First-principles data

formula  symmetry  theory  result
CsTlCuCl4  P21/m  r2SCAN+rVV10  m*<sub>DOS</sub> (electrons) 18 m0; conduction band effective density of states N<sub>c</sub> at 300 K 1.9e+21 per cm³; energy separation to the next conduction band of the same spin 0.00 eV; valence-band hole effective mass 6.6 m0; density-of-states mass m<sub>d</sub>* for holes 8.2 m0; VB effective density of states at 300 K 5.9e+20 per cm³
BaMgBiI  R-3m  r2SCAN+rVV10  m*<sub>DOS</sub> (electrons) 1.2 m0; conduction band effective density of states N<sub>c</sub> at 300 K 3.4e+19 per cm³; gap to the next-higher conduction band 0.25 eV; valence-band hole effective mass 1.1 m0; density-of-states mass m<sub>d</sub>* for holes 2.3 m0; VB effective density of states at 300 K 8.6e+19 per cm³
TaLi<sub>2</sub>N<sub>2</sub>F  #59  r2SCAN  m*<sub>DOS</sub> (electrons) 4.7 m0; conduction band effective density of states N<sub>c</sub> at 300 K 2.5e+20 per cm³; gap to the next-higher conduction band 0.00 eV; valence-band hole effective mass 0.43 m0; density-of-states mass m<sub>d</sub>* for holes 1.1 m0; VB effective density of states at 300 K 3e+19 per cm³
BiLa<sub>3</sub>O<sub>7</sub>  #63  r2SCAN  m*<sub>DOS</sub> (electrons) 0.76 m0; conduction band effective density of states N<sub>c</sub> at 300 K 1.7e+19 per cm³; gap to the next-higher conduction band 1.16 eV; valence-band hole effective mass 2.2 m0; density-of-states mass m<sub>d</sub>* for holes 2.6 m0; VB effective density of states at 300 K 1e+20 per cm³
Ta<sub>2</sub>Sr<sub>3</sub>O<sub>8</sub>  #15  r2SCAN  m*<sub>DOS</sub> (electrons) 4.4 m0; conduction band effective density of states N<sub>c</sub> at 300 K 2.3e+20 per cm³; gap to the next-higher conduction band 0.05 eV; valence-band hole effective mass 8.5 m0; density-of-states mass m<sub>d</sub>* for holes 12 m0; VB effective density of states at 300 K 1e+21 per cm³
V<sub>2</sub>ThHgO<sub>8</sub>  #119  r2SCAN  m*<sub>DOS</sub> (electrons) 1.5 m0; conduction band effective density of states N<sub>c</sub> at 300 K 4.8e+19 per cm³; gap to the next-higher conduction band 0.50 eV; valence-band hole effective mass 8.0 m0; density-of-states mass m<sub>d</sub>* for holes 14 m0; VB effective density of states at 300 K 1.4e+21 per cm³
YTlFr<sub>2</sub>F<sub>6</sub>  #225  r2SCAN  m*<sub>DOS</sub> (electrons) 2.4 m0; conduction band effective density of states N<sub>c</sub> at 300 K 9.1e+19 per cm³; gap to the next-higher conduction band 0.67 eV; valence-band hole effective mass 1.3 m0; density-of-states mass m<sub>d</sub>* for holes 3.0 m0; VB effective density of states at 300 K 1.3e+20 per cm³
TiHf<sub>3</sub>O<sub>8</sub>  #121  r2SCAN  m*<sub>DOS</sub> (electrons) 6.8 m0; conduction band effective density of states N<sub>c</sub> at 300 K 4.4e+20 per cm³; gap to the next-higher conduction band 0.35 eV; valence-band hole effective mass 2.2 m0; density-of-states mass m<sub>d</sub>* for holes 3.2 m0; VB effective density of states at 300 K 1.4e+20 per cm³